Calculated properties

La<sub>6</sub>FeIn<sub>2</sub> (P-62m) by r²SCAN => nearest neighbours (La–Fe) 3.01 Å, nearest neighbours (La–In) 3.36 Å
BaSnTe<sub>2</sub> (P4/mmm) by r2SCAN+rVV10 => nearest neighbours (Ba–Te) 3.36 Å, nearest neighbours (Sn–Te) 3.36 Å
Ga<sub>2</sub>PuBr<sub>5</sub> (Fmmm) by r2SCAN+rVV10 => nearest neighbours (Ga–Br) 2.57 Å, nearest neighbours (Pu–Br) 2.79 Å
NiCoAsO<sub>6</sub> (P-31c) by r²SCAN => nearest neighbours (As–O) 1.83 Å, nearest neighbours (Co–O) 1.84 Å, nearest neighbours (Ni–O) 2.02 Å
NiTa3S6 (P6322) by r²SCAN => nearest neighbours (Ni–S) 2.41 Å, nearest neighbours (Ta–S) 2.46 Å
HfFeAl<sub>2</sub> (P2<sub>1</sub>/m) by r²SCAN => nearest neighbours (Fe–Al) 2.46 Å, nearest neighbours (Hf–Fe) 2.67 Å
Na<sub>2</sub>SnGeO<sub>4</sub> (Pmn2<sub>1</sub>) by r²SCAN => nearest neighbours (Ge–O) 1.75 Å, nearest neighbours (Sn–O) 2.06 Å, nearest neighbours (Na–O) 2.36 Å
La<sub>8</sub>P<sub>3</sub>NTe<sub>4</sub> (R-3m) by r2SCAN+rVV10 => nearest neighbours (La–N) 2.78 Å, nearest neighbours (La–P) 2.94 Å, nearest neighbours (La–Te) 3.23 Å
BaLu<sub>2</sub>Si<sub>3</sub>O<sub>10</sub> (P2<sub>1</sub>/m) by r²SCAN => nearest neighbours (Si–O) 1.60 Å, nearest neighbours (Lu–O) 2.16 Å, nearest neighbours (Ba–O) 2.70 Å
ZrMoSi (Pmmn) by r²SCAN => nearest neighbours (Mo–Si) 2.57 Å, nearest neighbours (Zr–Si) 2.77 Å
Co<sub>2</sub>SeS (P2) by r2SCAN+rVV10 => nearest neighbours (Co–S) 2.21 Å, nearest neighbours (Co–Se) 2.34 Å
C<sub>14</sub>H<sub>8</sub>F<sub>6</sub>N<sub>2</sub> (P2<sub>1</sub>/c) by r2SCAN+rVV10 => nearest neighbours (C–H) 1.08 Å, nearest neighbours (N–N) 1.26 Å, nearest neighbours (C–F) 1.35 Å, nearest neighbours (C–C) 1.38 Å